Computed values

At the vdW-DF2 level, Na4Li4HfTiO8 [P-1] (remark: doubtful) shows an electron effective mass m* of 2.37 m0. At the r²SCAN level, Sc4Zr5 [#139] shows a modulus of rigidity (G) of 32.4 GPa, an elastic modulus of 84.3 GPa, a lateral contraction ratio ν of 0.30, a calculated density of 4.92 g cm⁻³, a bulk modulus B of 70.3 GPa and a universal anisotropy index A^U of 1.3. According to r²SCAN, Hf2Zr3In3 [#71] has an imaginary part of the dielectric constant due to interband transitions at 3 eV of 13 and an imaginary part of the dielectric constant due to interband transitions at 5 eV of 8.7. According to r2SCAN+rVV10, Rh(001) on LaAlO3(10−14) (rhombohedral perovskite structure) has an interface distance d_int of 1.75 angstrom. At the r²SCAN level, Y4Ni3Ge [#25] shows an Y-4d N(EF) per eV per Y atom of 0.75, a Ni-3d N(EF) per eV per Ni atom of 0.36, a Ge-4s N(EF) per eV per Ge atom of 0.024 and a Ge-4p N(EF) per eV per Ge atom of 0.46. At the HSE06 level, AlB2 (aluminum diboride) [#191] shows a V/N of 8 Å³ per atom. According to HSE06, NaAgBeGeO4 [#7] has a theoretical band gap of 3.2 eV. At the r2SCANh level, AgZrNS [#31] shows a theoretical smallest direct gap of 2.36 eV, a theoretical SOC-corrected band gap of 2.36 eV, a calculated density of 5.82 g cm⁻³ and an E_compound − E_competing phases of 43 meV/atom. At the r2SCAN+rVV10 shifted to the HSE06 gap level, Bi2ZnS4 [Fd-3m] shows a refractive index n (λ → ∞) of 3.07, an electronic part of the relative permittivity (εel) of 9.42, a real part of the complex refractive index at 589 nm of 3.51, a photon energy at which the direct absorption coefficient reaches 1 μm⁻¹ of 2.24 eV, a theoretical offset of the absorption onset above the band gap of 1.28 eV and a photon energy at which the direct absorption coefficient reaches 10 μm⁻¹ of 2.75 eV. According to r²SCAN, CdAlBiTe [#160] has a calculated density of 5.89 g cm⁻³, an E_compound − E_competing phases of 2 meV/atom and a cohesive energy (E_coh) of 2.59 eV atom⁻¹. According to r2SCAN+U, Sr2NbMoO6 [C2/m] has an effective electron mass along a* of 0.52 m0, an effective mass of electrons along the crystallographic c axis of 1.0 m0 and an effective electron mass in the b direction of 1.0 m0. According to r2SCAN + spin-orbit coupling, mobile holes (h⁺) in anorthite (CAS2) [#2] (remark: The holes are so heavy that they may hop rather than move in bands, which the calculation assumes) has a maximum PF/τ at 300 K of 4.5 ×10¹⁰ W/(m K² s), a maximum PF/τ at 600 K of 6.0 ×10¹⁰ W/(m K² s) and a maximum PF/τ at 900 K of 6.0 ×10¹⁰ W/(m K² s). According to r²SCAN, Pt2NbGa [#194] has an absolute value of the nuclear quadrupole coupling constant of gallium of 48.7 MHz and a highest pure quadrupole resonance frequency of gallium of 24.4 MHz. According to HISS, ZnAt2 [#122] has a bulk elastic modulus of 7 GPa. At the r2SCAN+rVV10 level, La0.51Ta0.49O1.99 glass (remark: a learned potential made the glass) shows a k_min(300 K) in the Cahill-Pohl model of 0.72 W/(m·K), a κ_min (Cahill-Pohl, high-T limit) of 0.77 W/(m·K), a longitudinal sound speed cL of 4.17 km/s and a transverse sound speed cT of 2.09 km/s. According to MACE-MPA-0 (machine-learned potential), V4NiGa [#65] (remark: doubtful: the cell is unstable against strain in DFT) has a bulk elastic modulus of 148 GPa. At the RPA+ on r2SCAN's orbitals level, migration of the bromine interstitial in rutile titania (charge state +1) (remark: this method missed its lab check) shows an E_mig for diffusion in three dimensions of 0.88 eV. According to r²SCAN, Gd2Mo4O15 [#2] has a n(Gd 5d) per atom summed over filled states of 1.1, an occupied Gd 5d band center relative to the valence band maximum of -2.95 eV, a n(Gd 4f) per atom summed over filled states of 7.0, an occupied Gd 4f band center relative to the valence band maximum of -2.26 eV, a n(Mo 4d) per atom summed over filled states of 3.4 and an occupied Mo 4d band center relative to the valence band maximum of -3.81 eV. At the r²SCAN level, LiInSi2O6 pyroxene shows an absolute value of the nuclear quadrupole coupling constant of indium of 56.7 MHz, a highest pure quadrupole resonance frequency of indium of 9.10 MHz, an EFG tensor eigenvalue Vzz for Si of -2.68 ×10²¹ V/m² and a (Vxx − Vyy)/Vzz at the Si site of 0.55. At the r2SCAN shifted to the HSE06 gap + spin-orbit coupling level, NaBi2PaS6 [#146] shows a theoretical offset of the absorption onset above the band gap of 0.04 eV, a photon energy at which the direct absorption coefficient reaches 10 μm⁻¹ of 2.40 eV, an optical absorption coefficient for vertical transitions at a wavelength of 589 nm of 3.0 per μm and a theoretical maximum power conversion efficiency of a 0.5 μm thick solar cell from direct absorption of 23.0 %. At the r²SCAN level, BaSb2B2O7(0001) surface [#155] shows a specific surface energy of 0.3 J m-2. At the r2SCAN+U level, CoV2O6 (cobalt metavanadate) [#14] shows a K/G of 2.35, a longitudinal wave velocity of 6.42 km/s, a transverse acoustic velocity of 3.35 km/s, a Debye velocity of 3.74 km/s, a T_Debye of 512 K and a κL,min of 1.5 W/(m·K). According to r²SCAN, TiNiGa(11-20) surface [#189] (terminated by 2 Ni (out of 3 Ni), with Ti beneath and, on the other side, terminated by Ni (out of 3 Ni), with 2 Ga beneath) has a mean surface energy γ of 2.30 J m-2 and a mean tensile surface stress τ (in-plane average) of 2.4 N/m. According to r²SCAN, β-TiFeH(101) surface [#51] (terminated by half a layer of Ti2H, with Fe beneath) has a directionally averaged tensile surface stress of 0.6 N/m. At the r2SCAN+rVV10 level, In2ZrS3 [P21/m] shows an electron effective mass m* of 0.70 m0. At the r²SCAN level, AgZnHgGaS2Se2 [#8] shows a bulk elastic modulus of 57 GPa. At the r²SCAN level, TiZnGaAl [Pmmm] shows a modulus of rigidity (G) of 84.9 GPa, an elastic modulus of 205 GPa, a lateral contraction ratio ν of 0.21, a calculated density of 5.85 g cm⁻³, a bulk modulus B of 118 GPa and a universal anisotropy index A^U of 0.01. According to r²SCAN, Co2B (dicobalt boride) [#140] has a reflectivity at 450 nm of 53 %, a reflectivity at 550 nm of 52 %, a reflectivity at 633 nm of 57 % and a reflectivity at 650 nm of 58 %. At the vdW-DF-C09 level, Sc4In3N7 [#107] (remark: doubtful: it includes the strain energy of another functional's geometry) shows a formation enthalpy of -1.4 eV atom⁻¹. At the r2SCAN with hybrid band edges level, the interface between Hf0.5Si0.5O1.45N0.36 and 4H-SiC (remark: a learned potential made the glass) shows a hole injection barrier of 1.304 eV. At the PBEsol level, Co8Fe4AlSi3 [#221] ((001)-plane biaxial strain: -1.5%) shows a V/N of 11 Å³ per atom. According to r²SCAN, Ca2AlF7 [Pnma] has a Δa/a (%) per 1% ΔV/V of 0.41, a percent change in lattice parameter b per 1% change in volume of 0.32 and a Δc/c0 in percent at a ΔV/V0 of 1% of 0.27.